DFT results

With HSE06, we obtain for a S interstitial (Sᵢ) in KNdS₂ [R3̄m, No. 166] (remark: 4f levels left out) a (+2/0) thermodynamic transition level above the valence band edge of 0.59 eV, a (+2/0) thermodynamic transition level below the conduction band edge of 2.54 eV, a (0/-2) thermodynamic transition level above the valence band edge of 2.86 eV and a (0/-2) thermodynamic transition level below the conduction band edge of 0.27 eV.

Calculations on Be on Ga's site next to Be on Ga's site in β-Ga2O3 [C2/m] with HSE06 (remark: the host may rearrange around Be_Ga–Be_Ga(+2); the host may rearrange around Be_Ga–Be_Ga(+1)) yield a (+2/+1) thermodynamic transition level above the valence band edge of 0.47 eV and a (+2/+1) thermodynamic transition level below the conduction band edge of 3.71 eV.

Calculations on a H interstitial defect (Hᵢ) in antimony trisulfide [C2/m, No. 12] with r2SCAN+rVV10 with HSE06 band edges yield a (+1/-1) thermodynamic transition level above the valence band edge of 1.21 eV and a (+1/-1) thermodynamic transition level below the conduction band edge of 0.40 eV.

Calculations on Sn at the Bi position (Sn_Bi) in Bi₂ZnZrO₆ [R3, No. 146] (Wyckoff site 3a, x = 0, y = 0, z = 0.5) with r2SCAN with HSE06 band edges yield a (+1/-1) thermodynamic transition level above the valence band edge of 2.55 eV and a (+1/-1) thermodynamic transition level below the conduction band edge of 1.71 eV.

With HSE06, we obtain for interstitial Y in Y3AlO6 [Cmc21] an acceptor ionization energy (0/-1) of 5.79 eV.

With HSE06, we obtain for an In-site vacancy (V_In) in ordered In₀.₅Al₀.₅P [I4̄2d, No. 122] (remark: further charges may be stable) a (+3/+1) thermodynamic transition level above the valence band edge of 0.65 eV, a (+3/+1) thermodynamic transition level below the conduction band edge of 1.71 eV, a (+1/-2) thermodynamic transition level above the valence band edge of 1.21 eV, a (+1/-2) thermodynamic transition level below the conduction band edge of 1.15 eV, a (-2/-3) thermodynamic transition level above the valence band edge of 1.52 eV and a (-2/-3) thermodynamic transition level below the conduction band edge of 0.84 eV.

Calculations on a Mg–H defect pair (Mg_Si–Hᵢ) in α-quartz silica with PBE0 yield an acceptor ionization energy (0/-1) of 2.32 eV.

Calculations on a Cd-site vacancy (V_Cd) in Cd₂BeO₃ [Cmc2₁, No. 36] with HSE06 yield a (+2/-1) thermodynamic transition level above the valence band edge of 0.84 eV, a (+2/-1) thermodynamic transition level below the conduction band edge of 1.31 eV, a (-1/-2) thermodynamic transition level above the valence band edge of 1.07 eV and a (-1/-2) thermodynamic transition level below the conduction band edge of 1.08 eV.